DFT results

## Hf2CN (space group P4/mmm)
r2SCAN results
conventional cell volume: 47.79 Å³
number of atoms in the cell: 4

## RbClO3 (space group R3m)
vdW-DF3-opt2 results
unit cell volume (hexagonal axes): 252.1 Å³
number of formula units Z: 3
volume per atom: 16.81 Å³

## CaPt2Au4 (space group I4/mmm)
PBEsol results
unit cell volume: 253.5 Å³
number of formula units Z: 2

## InSnBi2 (space group P-4m2)
optB88-vdW results
unit cell volume: 126.7 Å³
number of atoms in the cell: 4

## GaBAs2 (space group P-4m2)
PBEsol results
volume of the conventional unit cell: 71.33 Å³
number of atoms in the cell: 4

## B2 MgAg
r2SCAN results
unit cell volume: 35.93 Å³
number of formula units Z: 1

## TaWGeSi3 (space group Amm2)
PET-OMAD-S (machine-learned potential) results
cell volume: 170.9 Å³
number of formula units Z: 2

## zincblende HgSe
LDA results
volume of the conventional unit cell: 222.9 Å³
number of atoms in the cell: 8
volume per atom: 27.87 Å³